{"formula": "monoclinic CrI3", "sg": "C2/m", "case": "at a temperature of 300 K", "xc": "r²SCAN+U+rVV10", "lattice thermal conductivity [W/(m K)]": 2.3, "isotopically pure lattice thermal conductivity [W/(m K)]": 2.3, "lattice thermal conductivity in 100 nm grains [W/(m K)]": 1.7, "lattice thermal diffusivity [mm²/s]": 2.0, "isochoric heat capacity [MJ/(m³ K)]": 1.16, "heat capacity weighted anharmonic linewidth percent of frequency": 1.0}
{"formula": "monoclinic La2O6TiV", "sg": "P21/c", "xc": "r²SCAN+U shifted to the HSE06 gap", "refractive index at 589 nm (at 3° from a)": 3.84, "refractive index at 589 nm (nearly perpendicular to the ab plane)": 3.99, "refractive index at 589 nm (along b)": 4.16}
{"formula": "chalcopyrite AgGaTe2", "case": "Va_Te defect", "xc": "HSE", "zero phonon line (hole capture at charge -1) [eV]": 0.71, "mean phonon energy (hole capture at charge -1) [meV]": 16}
{"formula": "(100) orthorhombic MnPTa surface", "sg": "Pnma", "case": "Ta-terminated, with Ta beneath", "xc": "r²SCAN", "work function [eV]": 4.29}
{"formula": "amorphous Ge13Sb8Te79", "xc": "r²SCAN+rVV10", "remark": "a learned potential made the glass", "harmonic heat capacity (500 K) [J/(g K)]": 0.206, "harmonic heat capacity (600 K) [J/(g K)]": 0.207}
{"formula": "RuPdGa2", "sg": "P4/mmm", "xc": "r²SCAN", "nearest neighbours (Pd–Ga) [Å]": 2.62, "nearest neighbours (Ru–Ga) [Å]": 2.62}
{"formula": "trigonal Cl6CsHgTa", "sg": "P312", "xc": "r²SCAN+rVV10", "energy above hull [meV/atom]": 135, "cohesive energy [eV/atom]": 3.55, "density [g/cm³]": 3.71, "formation energy with spin-orbit coupling [eV/atom]": -1.564}
{"formula": "tetragonal AuMg3Pt2", "sg": "P4/mmm", "xc": "PET-OMat-S (machine-learned potential)", "lowest optical phonon at the zone centre (negative if imaginary) [cm⁻¹]": 57.72}